DFT results

Q: What does r²SCAN with spin–orbit coupling give for holes in Bi4SiSe7 (P-3m1) (remark: The undoped crystal's own electrons and holes change the coefficient by 10 μV/K or more up to 10¹⁹ per cm³ at 300 K, up to 10²⁰ at 600 K and up to 10²¹ at 900 K, and the second set's often at heavier doping and lower temperature too. Those values, of which some even have their sign reversed, hang on the gap, and on giving electrons and holes the same relaxation time. r2SCAN usually makes a gap too narrow. HSE06 gives these bands a gap of 0.22 eV)?
A: The S at carrier concentration 1e+19 cm⁻³ and T = 300 K is 346 uV/K and the S at carrier concentration 1e+20 cm⁻³ and T = 300 K is 214 uV/K.

Q: What does r²SCAN with spin–orbit coupling give for holes in Bi$_{2}$Ge$_{3}$Se$_{6}$ (R3m) (remark: The undoped crystal's own electrons and holes change the coefficient by 10 μV/K or more up to 10²⁰ per cm³ at 300 K, up to 10²¹ at 600 K and up to 10²¹ at 900 K, and the second set's often at heavier doping and lower temperature too. Those values, of which some even have their sign reversed, hang on the overlap, and on giving electrons and holes the same relaxation time. r2SCAN can close a real gap. HSE06 gives these bands no gap)?
A: The S at carrier concentration 1e+18 cm⁻³ and T = 300 K is -2 uV/K, the S at carrier concentration 1e+19 cm⁻³ and T = 300 K is -2 uV/K and the S at carrier concentration 1e+21 cm⁻³ and T = 300 K is 2 uV/K.

Q: What does HSE06 with spin–orbit coupling give for holes in Ni$_{3}$Ga$_{7}$ (Im$\bar{3}$m)?
A: The S at carrier concentration 1e+18 cm⁻³ and T = 300 K is -3 uV/K, the S at carrier concentration 1e+19 cm⁻³ and T = 300 K is -3 uV/K, the S at carrier concentration 1e+20 cm⁻³ and T = 300 K is -3 uV/K and the S at carrier concentration 1e+21 cm⁻³ and T = 300 K is 0 uV/K.

Task: estimate the HSE06 with spin–orbit coupling result for holes in BaZr(PO4)2 (P-3m1) (remark: The holes are so heavy that they may hop rather than move in bands, which the calculation assumes).
Answer: S at carrier concentration 1e+18 cm⁻³ and T = 300 K 816 uV/K, S at carrier concentration 1e+19 cm⁻³ and T = 300 K 618 uV/K, S at carrier concentration 1e+20 cm⁻³ and T = 300 K 419 uV/K and S at carrier concentration 1e+21 cm⁻³ and T = 300 K 221 uV/K

Q: What does r²SCAN with spin–orbit coupling give for holes in La$_{2}$Te$_{4}$O$_{11}$ (C2/c)?
A: The S at carrier concentration 1e+18 cm⁻³ and T = 300 K is 577 uV/K, the S at carrier concentration 1e+19 cm⁻³ and T = 300 K is 379 uV/K, the S at carrier concentration 1e+20 cm⁻³ and T = 300 K is 188 uV/K and the S at carrier concentration 1e+21 cm⁻³ and T = 300 K is 41 uV/K.

Task: estimate the HSE06 with spin–orbit coupling result for holes in Li4Ba3Sb4 (Immm).
Answer: S at carrier concentration 1e+18 cm⁻³ and T = 300 K -6 uV/K, S at carrier concentration 1e+19 cm⁻³ and T = 300 K 64 uV/K, S at carrier concentration 1e+20 cm⁻³ and T = 300 K 95 uV/K and S at carrier concentration 1e+21 cm⁻³ and T = 300 K 19 uV/K

Q: What does HSE06 with spin–orbit coupling give for holes in Ga$_{2}$GeTe (I$\bar{4}$2d)?
A: The S at carrier concentration 1e+18 cm⁻³ and T = 300 K is 374 uV/K, the S at carrier concentration 1e+19 cm⁻³ and T = 300 K is 208 uV/K, the S at carrier concentration 1e+20 cm⁻³ and T = 300 K is 86 uV/K and the S at carrier concentration 1e+21 cm⁻³ and T = 300 K is 33 uV/K.

Task: estimate the r²SCAN with spin–orbit coupling result for mobile electrons in Ba$_{4}$Nb$_{2}$O$_{9}$ (P$\bar{3}$m1).
Answer: S at carrier concentration 1e+18 cm⁻³ and T = 300 K -657 uV/K, S at carrier concentration 1e+19 cm⁻³ and T = 300 K -459 uV/K, S at carrier concentration 1e+20 cm⁻³ and T = 300 K -267 uV/K and S at carrier concentration 1e+21 cm⁻³ and T = 300 K -96 uV/K

Q: What does HSE06 with spin–orbit coupling give for holes in CuAuAl$_{2}$Te$_{4}$ (I$\bar{4}$)?
A: The S at carrier concentration 1e+18 cm⁻³ and T = 300 K is 457 uV/K, the S at carrier concentration 1e+19 cm⁻³ and T = 300 K is 266 uV/K, the S at carrier concentration 1e+20 cm⁻³ and T = 300 K is 106 uV/K and the S at carrier concentration 1e+21 cm⁻³ and T = 300 K is 36 uV/K.

Q: What does r²SCAN with spin–orbit coupling give for holes in Si(PO4)(OH) (C2/c)?
A: The S at carrier concentration 1e+18 cm⁻³ and T = 300 K is 662 uV/K, the S at carrier concentration 1e+19 cm⁻³ and T = 300 K is 464 uV/K, the S at carrier concentration 1e+20 cm⁻³ and T = 300 K is 270 uV/K and the S at carrier concentration 1e+21 cm⁻³ and T = 300 K is 108 uV/K.

Q: What does HSE06 with spin–orbit coupling give for mobile electrons in lithium aluminum telluride (I$\bar{4}$2d)?
A: The S at carrier concentration 1e+18 cm⁻³ and T = 300 K is -406 uV/K, the S at carrier concentration 1e+19 cm⁻³ and T = 300 K is -228 uV/K, the S at carrier concentration 1e+20 cm⁻³ and T = 300 K is -117 uV/K and the S at carrier concentration 1e+21 cm⁻³ and T = 300 K is -48 uV/K.

Task: estimate the HSE06 with spin–orbit coupling result for electrons in BaAu2O4 (I41/a) (remark: The electrons are so heavy that they may hop rather than move in bands, which the calculation assumes).
Answer: S at carrier concentration 1e+18 cm⁻³ and T = 300 K -722 uV/K, S at carrier concentration 1e+19 cm⁻³ and T = 300 K -524 uV/K, S at carrier concentration 1e+20 cm⁻³ and T = 300 K -326 uV/K and S at carrier concentration 1e+21 cm⁻³ and T = 300 K -132 uV/K

Q: What does HSE06 with spin–orbit coupling give for holes in Cs$_{2}$HgO$_{2}$ (I4/mmm)?
A: The S at carrier concentration 1e+18 cm⁻³ and T = 300 K is 689 uV/K, the S at carrier concentration 1e+19 cm⁻³ and T = 300 K is 491 uV/K, the S at carrier concentration 1e+20 cm⁻³ and T = 300 K is 297 uV/K and the S at carrier concentration 1e+21 cm⁻³ and T = 300 K is 130 uV/K.

Q: What does r²SCAN with spin–orbit coupling give for electrons in SrAl2O4 (P63)?
A: The S at carrier concentration 1e+18 cm⁻³ and T = 300 K is -386 uV/K, the S at carrier concentration 1e+19 cm⁻³ and T = 300 K is -197 uV/K and the S at carrier concentration 1e+20 cm⁻³ and T = 300 K is -60 uV/K.

Q: What does r²SCAN with spin–orbit coupling give for holes in ordered MgHf$_{0.5}$Zr$_{0.5}$N$_{2}$ (P2/m)?
A: The S at carrier concentration 1e+18 cm⁻³ and T = 300 K is 587 uV/K, the S at carrier concentration 1e+19 cm⁻³ and T = 300 K is 394 uV/K, the S at carrier concentration 1e+20 cm⁻³ and T = 300 K is 225 uV/K and the S at carrier concentration 1e+21 cm⁻³ and T = 300 K is 81 uV/K.

Q: What does r²SCAN with spin–orbit coupling give for holes in Li4SnS4 (Pnma)?
A: The S at carrier concentration 1e+18 cm⁻³ and T = 300 K is 542 uV/K, the S at carrier concentration 1e+19 cm⁻³ and T = 300 K is 347 uV/K, the S at carrier concentration 1e+20 cm⁻³ and T = 300 K is 178 uV/K and the S at carrier concentration 1e+21 cm⁻³ and T = 300 K is 76 uV/K.

Task: estimate the r²SCAN with spin–orbit coupling result for mobile electrons in Na$_{2}$AuAs (Cmcm) (remark: The undoped crystal's own electrons and holes change the coefficient by 10 μV/K or more up to 10¹⁸ per cm³ at 600 K and up to 10¹⁹ at 900 K, and the second set's often at heavier doping and lower temperature too. Those values hang on the gap, and on giving electrons and holes the same relaxation time. r2SCAN usually makes a gap too narrow. HSE06 gives these bands a gap of 0.69 eV).
Answer: S at carrier concentration 1e+18 cm⁻³ and T = 300 K -384 uV/K, S at carrier concentration 1e+19 cm⁻³ and T = 300 K -200 uV/K and S at carrier concentration 1e+20 cm⁻³ and T = 300 K -68 uV/K

Q: What does HSE06 with spin–orbit coupling give for holes in KNaTe (Pnma)?
A: The S at carrier concentration 1e+18 cm⁻³ and T = 300 K is 533 uV/K, the S at carrier concentration 1e+19 cm⁻³ and T = 300 K is 340 uV/K, the S at carrier concentration 1e+20 cm⁻³ and T = 300 K is 175 uV/K and the S at carrier concentration 1e+21 cm⁻³ and T = 300 K is 55 uV/K.

Q: What does HSE06 with spin–orbit coupling give for electrons in LaAsO4 (I41/a)?
A: The S at carrier concentration 1e+18 cm⁻³ and T = 300 K is -488 uV/K, the S at carrier concentration 1e+19 cm⁻³ and T = 300 K is -305 uV/K, the S at carrier concentration 1e+20 cm⁻³ and T = 300 K is -195 uV/K and the S at carrier concentration 1e+21 cm⁻³ and T = 300 K is -107 uV/K.

Task: estimate the r²SCAN with spin–orbit coupling result for holes in KAs4O6Cl (P6/mmm).
Answer: S at carrier concentration 1e+18 cm⁻³ and T = 300 K 698 uV/K, S at carrier concentration 1e+19 cm⁻³ and T = 300 K 500 uV/K, S at carrier concentration 1e+20 cm⁻³ and T = 300 K 303 uV/K and S at carrier concentration 1e+21 cm⁻³ and T = 300 K 118 uV/K

Q: What does r²SCAN with spin–orbit coupling give for mobile electrons in α-beryllium chloride (Ibam)?
A: The S at carrier concentration 1e+18 cm⁻³ and T = 300 K is -433 uV/K, the S at carrier concentration 1e+19 cm⁻³ and T = 300 K is -240 uV/K, the S at carrier concentration 1e+20 cm⁻³ and T = 300 K is -85 uV/K and the S at carrier concentration 1e+21 cm⁻³ and T = 300 K is -36 uV/K.

Q: What does r²SCAN with spin–orbit coupling give for holes in Ba5B4O10F2 (C2/c) (remark: The holes are so heavy that they may hop rather than move in bands, which the calculation assumes)?
A: The S at carrier concentration 1e+18 cm⁻³ and T = 300 K is 685 uV/K, the S at carrier concentration 1e+19 cm⁻³ and T = 300 K is 487 uV/K, the S at carrier concentration 1e+20 cm⁻³ and T = 300 K is 289 uV/K and the S at carrier concentration 1e+21 cm⁻³ and T = 300 K is 95 uV/K.

Task: estimate the HSE06 with spin–orbit coupling result for holes in Sn3TeSeS (P21/m).
Answer: S at carrier concentration 1e+18 cm⁻³ and T = 300 K 445 uV/K, S at carrier concentration 1e+19 cm⁻³ and T = 300 K 255 uV/K, S at carrier concentration 1e+20 cm⁻³ and T = 300 K 104 uV/K and S at carrier concentration 1e+21 cm⁻³ and T = 300 K 32 uV/K

Task: estimate the HSE06 with spin–orbit coupling result for mobile electrons in Sc$_{2}$Rh$_{5}$SiB$_{2}$ (P4/mbm).
Answer: S at carrier concentration 1e+18 cm⁻³ and T = 300 K -9 uV/K, S at carrier concentration 1e+19 cm⁻³ and T = 300 K -9 uV/K, S at carrier concentration 1e+20 cm⁻³ and T = 300 K -9 uV/K and S at carrier concentration 1e+21 cm⁻³ and T = 300 K -5 uV/K

Q: What does HSE06 with spin–orbit coupling give for mobile electrons in cubic potassium hexabromoplatinate (Fm$\bar{3}$m)?
A: The S at carrier concentration 1e+18 cm⁻³ and T = 300 K is -482 uV/K, the S at carrier concentration 1e+19 cm⁻³ and T = 300 K is -287 uV/K, the S at carrier concentration 1e+20 cm⁻³ and T = 300 K is -116 uV/K and the S at carrier concentration 1e+21 cm⁻³ and T = 300 K is -29 uV/K.

Task: estimate the r²SCAN with spin–orbit coupling result for holes in SrSc$_{2}$S$_{4}$ (Pnma).
Answer: S at carrier concentration 1e+18 cm⁻³ and T = 300 K 498 uV/K, S at carrier concentration 1e+19 cm⁻³ and T = 300 K 302 uV/K, S at carrier concentration 1e+20 cm⁻³ and T = 300 K 125 uV/K and S at carrier concentration 1e+21 cm⁻³ and T = 300 K 47 uV/K

Q: What does r²SCAN with spin–orbit coupling give for electrons in half-Heusler ScPdBi (F-43m) (remark: The undoped crystal's own electrons and holes change the coefficient by 10 μV/K or more up to 10¹⁹ per cm³ at 300 K, up to 10²⁰ at 600 K and up to 10²⁰ at 900 K, and the second set's often at heavier doping and lower temperature too. Those values, of which some even have their sign reversed, hang on the gap, and on giving electrons and holes the same relaxation time. HSE06 gives these bands a gap of 0.24 eV)?
A: The S at carrier concentration 1e+18 cm⁻³ and T = 300 K is -21 uV/K, the S at carrier concentration 1e+19 cm⁻³ and T = 300 K is -367 uV/K, the S at carrier concentration 1e+20 cm⁻³ and T = 300 K is -232 uV/K and the S at carrier concentration 1e+21 cm⁻³ and T = 300 K is -69 uV/K.

Task: estimate the HSE06 with spin–orbit coupling result for mobile electrons in AgCd$_{2}$AlO$_{4}$ (I$\bar{4}$2m).
Answer: S at carrier concentration 1e+18 cm⁻³ and T = 300 K -331 uV/K, S at carrier concentration 1e+19 cm⁻³ and T = 300 K -150 uV/K and S at carrier concentration 1e+20 cm⁻³ and T = 300 K -41 uV/K

Q: What does r²SCAN with spin–orbit coupling give for mobile electrons in Ge(SeO$_{3}$)$_{2}$ (P2$_{1}$/c)?
A: The S at carrier concentration 1e+18 cm⁻³ and T = 300 K is -501 uV/K, the S at carrier concentration 1e+19 cm⁻³ and T = 300 K is -305 uV/K, the S at carrier concentration 1e+20 cm⁻³ and T = 300 K is -129 uV/K and the S at carrier concentration 1e+21 cm⁻³ and T = 300 K is -36 uV/K.

Q: What does r²SCAN with spin–orbit coupling give for holes in ZrSe$_{2}$S (P2$_{1}$/m) (remark: The undoped crystal's own electrons and holes change the coefficient by 10 μV/K or more up to 10¹⁸ per cm³ at 600 K and up to 10¹⁹ at 900 K, and the second set's often at heavier doping and lower temperature too. Those values, of which some even have their sign reversed, hang on the gap, and on giving electrons and holes the same relaxation time. r2SCAN usually makes a gap too narrow. HSE06 gives these bands a gap of 1.25 eV)?
A: The S at carrier concentration 1e+18 cm⁻³ and T = 300 K is 659 uV/K, the S at carrier concentration 1e+19 cm⁻³ and T = 300 K is 461 uV/K, the S at carrier concentration 1e+20 cm⁻³ and T = 300 K is 264 uV/K and the S at carrier concentration 1e+21 cm⁻³ and T = 300 K is 94 uV/K.

Q: What does r²SCAN with spin–orbit coupling give for mobile electrons in SmIrSi$_{3}$ (I4mm) (remark: The undoped crystal's own electrons and holes change the coefficient by 10 μV/K or more up to 10²¹ per cm³ at 300 K, up to 10²¹ at 600 K and up to 10²¹ at 900 K, and the second set's often at heavier doping and lower temperature too. Those values, of which some even have their sign reversed, hang on the overlap, and on giving electrons and holes the same relaxation time. In the DFT code and without spin-orbit coupling, HSE06 gives these bands no gap)?
A: The S at carrier concentration 1e+18 cm⁻³ and T = 300 K is 2 uV/K, the S at carrier concentration 1e+19 cm⁻³ and T = 300 K is 2 uV/K, the S at carrier concentration 1e+20 cm⁻³ and T = 300 K is 2 uV/K and the S at carrier concentration 1e+21 cm⁻³ and T = 300 K is 0 uV/K.

Task: estimate the r²SCAN with spin–orbit coupling result for holes in strontium pyrotantalate (Cmc2$_{1}$).
Answer: S at carrier concentration 1e+18 cm⁻³ and T = 300 K 697 uV/K, S at carrier concentration 1e+19 cm⁻³ and T = 300 K 499 uV/K, S at carrier concentration 1e+20 cm⁻³ and T = 300 K 302 uV/K and S at carrier concentration 1e+21 cm⁻³ and T = 300 K 117 uV/K